Computed values

Formula	Symmetry	Case	Functional	Remark	Result
CdPb4Se5	I4/mmm	+2% biaxial strain in the (110) plane	PBEsol	doubtful: the gap is so narrow that the bands may be inverted	harmonic average of the effective mass of holes over crystal directions 0.198 m0
ordered GeSe0.25S0.25Te0.5	Pm, monoclinic	1 + 1 superlattice	mTASK	-	harmonic average of the effective mass of holes over crystal directions 0.331 m0; 50th-percentile optical transition energy 3.581 eV
K<sub>4</sub>HgP<sub>2</sub>	R-3m, No. 166	-	r²SCAN	doubtful	harmonic average of the effective mass of holes over crystal directions 2.424 m0
Li<sub>4</sub>AgCl<sub>5</sub>	R-3m, No. 166	-	PBEsol+D3	-	harmonic average of the effective mass of holes over crystal directions 2.463 m0
CaC<sub>4</sub>O<sub>4</sub>	I4<sub>1</sub>/amd, No. 141	-0.8% strain applied along the [100] axis	PBEsol	doubtful	harmonic average of the effective mass of holes over crystal directions 2.700 m0
BaRhO<sub>6</sub>Cl	P312, No. 149	-	r²SCAN	doubtful: two programs disagree under PBEsol	harmonic average of the effective mass of holes over crystal directions 2.838 m0
Hf<sub>2</sub>ZrSnS<sub>8</sub>	Pm, No. 6	freestanding sheet, thickness of 2 layers	r²SCAN+D3(BJ)	-	harmonic average of the effective mass of holes over crystal directions 0.378 m0
tetragonal CHN	I4mm	at 2 GPa	HSE06+D3	doubtful	harmonic average of the effective mass of holes over crystal directions 2.228 m0
Rb<sub>2</sub>PbTe<sub>2</sub>	Ibam, No. 72	(001) plane strained biaxially by +0.75%	r²SCAN	-	harmonic average of the effective mass of holes over crystal directions 1.658 m0; strain energy 0.426 meV atom⁻¹; mean in-plane stress (negative in compression) 0.198 GPa
Li<sub>3</sub>MoO<sub>3</sub>Br<sub>3</sub>	R3, No. 146	-	PBEsol	doubtful	harmonic average of the effective mass of holes over crystal directions 0.669 m0
C<sub>6</sub>Al<sub>2</sub>Cl<sub>10</sub>N<sub>2</sub>S<sub>4</sub>	P-1, No. 2	at 1.5 GPa	HSE06+D3	doubtful	harmonic average of the effective mass of holes over crystal directions 3.435 m0
SnGa<sub>4</sub>S<sub>7</sub>	Pc, No. 7	ε<sub>biax</sub> = +2% in the (001) plane, all other strains zero	r²SCAN	-	harmonic average of the effective mass of holes over crystal directions 1.775 m0; strain energy 4.464 meV atom⁻¹; mean in-plane stress (negative in compression) 1.666 GPa
MgY<sub>2</sub>HfO<sub>6</sub>	R-3, No. 148	-	PBEsol	-	harmonic average of the effective mass of holes over crystal directions 1.333 m0; shear modulus (VRH average) 70.37 GPa; isotropic Young's modulus in the Voigt–Reuss–Hill (VRH) scheme 175.2 GPa; elastic stiffness constant C<sub>11</sub> 321.1 GPa; elastic stiffness constant C<sub>12</sub> 125.7 GPa
ordered Sr<sub>0.5</sub>Ca<sub>0.5</sub>S	R-3m, No. 166	-	LDA	-	harmonic average of the effective mass of holes over crystal directions 0.486 m0
ordered AlAs<sub>0.2</sub>Sb<sub>0.8</sub>	Imm2, No. 44	-	PBEsol	-	harmonic average of the effective mass of holes over crystal directions 0.307 m0; shear modulus (VRH average) 30.61 GPa; isotropic Young's modulus in the Voigt–Reuss–Hill (VRH) scheme 77.79 GPa; Poisson's ratio ν<sub>H</sub> in the Hill approximation 0.271; empirical Vickers hardness estimate 4.622 GPa
Na<sub>2</sub>AlGaS<sub>4</sub>	I-4, No. 82	-	r²SCAN+D3(BJ)	-	harmonic average of the effective mass of holes over crystal directions 0.735 m0